Calculated properties

According to r2SCAN meta-GGA, LiBa2B5O10 in P21/m has an averaged Li self-IFC of 97 N/m, an averaged Ba self-IFC of 95 N/m, an averaged B self-IFC of 595 N/m and an averaged O self-IFC of 383 N/m. At the r2SCAN meta-GGA level, ZnAl10O16 in R3m shows an electron–LO-phonon coupling constant αe of 1.61, a stabilisation energy of the electron polaron of 162 meV, an electron polaron effective mass of 0.55 m₀, a hole Fröhlich coupling constant of 6.47 and a mean LO phonon frequency ωLO of 99 meV. According to HSE06 hybrid DFT, Al5SbTe2 in I-42m has a theoretical bandgap of 0.96 eV. According to HSE06 hybrid DFT, Zn2TiO4 in I4/mmm has a theoretical minimum vertical band gap of 2.402 eV. Experiment gives Zn2TiO4 (cubic inverse spinel, Fd-3m) an optical gap of 3.44 eV (direct Tauc plot, phase assigned within multiphase powder, diffuse reflectance Tauc plot). At the r2SCAN meta-GGA level, ZnHf3N2 in P63/mmc shows a real part of the dielectric function at 633 nm of -3.8 and an Im(ε) at 633 nm of 16. According to HSE06 hybrid DFT, Mo migration by the interstitial mechanism in Al2O3 in R-3c (corundum, charge +3, unpaired electrons: 3) (remark: 1 of the search's elastic bands or relaxations gave no result, which could hide a lower path) has a migration energy barrier along the [0 0 1] direction of 3.74 eV. At the r2SCAN with HSE06 band edges level, a K antisite on the Zr site (K_{Zr}) in K2Zr(BO3)2 in R-3m (remark: further charges may be stable) shows a free-to-bound emission linewidth at 300 K (electron capture in charge state -2) of 0.80 eV. At the DFT (PBEsol) level, V3Zn in Pm-3n (remark: without LO-TO splitting) shows a highest-frequency Γ mode without LO–TO splitting of 270 cm-1.